First-principles data

nickel silicide Ni5Si3 in #65
functional: GGA-PBEsol
unit cell volume: 170.8 Å³
number of atoms in the cell: 16
volume per atom: 10.67 Å³

PdNi2Al3 intermetallic in #123
functional: r2SCAN+rVV10
unit cell volume: 74.93 Å³
number of atoms in the cell: 6

lutetium silver molybdenum oxide LuAgMo2O8 in #164
functional: PET-OMat-S (machine-learned potential)
unit cell volume (Z = 1): 204.2 Å³

cadmium mercury zinc telluride CdHgZnTe3 in #8
functional: PET-OMAD-S (machine-learned potential)
unit cell volume: 385.6 Å³
number of atoms in the cell: 12

cerium telluride Ce3Te in #221
functional: GGA-PBE
unit cell volume (Z = 1): 106.2 Å³
volume per atom: 26.55 Å³

platinum gallium silicide Pt2GaSi in #123
functional: r2SCAN meta-GGA
volume of the unit cell: 58.52 Å³
number of formula units Z: 1

Sc3Ag4 intermetallic in #139
functional: r2SCAN meta-GGA
cell volume V: 272.9 Å³
number of formula units Z: 2
volume per atom: 19.49 Å³

gallium aluminum telluride GaAlTe3 in #36
functional: r2SCAN+D3(BJ)
unit-cell volume: 585.2 Å³
number of atoms in the cell: 20
volume per atom: 29.26 Å³

TaAl intermetallic in #65
functional: r2SCAN meta-GGA
conventional cell volume: 66.17 Å³
number of atoms in the cell: 4

ZnS2 in Pa-3
functional: r2SCAN meta-GGA
volume of the unit cell: 210.6 Å³
number of atoms in the cell: 12

hexagonal FeSe in P63/mmc
functional: GGA-PBE
unit cell volume: 64.00 Å³
number of formula units Z: 2

magnesium gold tin sulfide MgAu2SnS4 in #82
functional: GGA-PBE
unit cell volume (16 atoms): 386.6 Å³

Au2ZnGeTe4 in #82
functional: PET-OMat-S (machine-learned potential)
volume of the unit cell (16 atoms): 495.8 Å³

Mn3Co4 in I4/mmm
functional: PET-OMat-S (machine-learned potential)
volume of the unit cell: 162.4 Å³
number of formula units Z: 2
volume per atom: 11.60 Å³

ThSbSe in #129
functional: r2SCAN meta-GGA
unit cell volume (6 atoms): 161.5 Å³
volume per atom: 26.91 Å³

Y2NBi in P4/nmm
functional: r2SCAN+SOC
unit cell volume (8 atoms): 187.0 Å³

manganese molybdenum oxide Mn2MoO6 in #60
functional: r2SCAN meta-GGA
volume of the conventional unit cell (Z = 4): 373.0 Å³

barium monotelluride (BaTe) in #221
functional: PBEsol+D3(BJ)
volume of the unit cell (Z = 1): 69.51 Å³
volume per atom: 34.75 Å³

iron cobalt nickel boride Fe2CoNiB4 in #6
functional: MACE-MPA-0 (machine-learned potential)
cell volume (8 atoms): 62.62 Å³

ZnBr2 in I41/acd
functional: BLYP
remark: it relaxed far from the starting structure
unit cell volume (Z = 32): 4215 Å³

Li2HgSiSe4 in #121
functional: PBEsol+U
cell volume (Z = 2): 378.2 Å³
volume per atom: 23.64 Å³

lithium cobalt iron oxide LiCo2FeO6 in #1
functional: r2SCAN+U
unit cell volume (Z = 1): 91.10 Å³

Ta5Mo2 intermetallic in #139
functional: PET-OMAD-S (machine-learned potential)
unit cell volume: 236.4 Å³
number of atoms in the cell: 14

BaSrBiSbO6 in #146
functional: r2SCAN meta-GGA
unit-cell volume (hexagonal axes, Z = 3): 458.6 Å³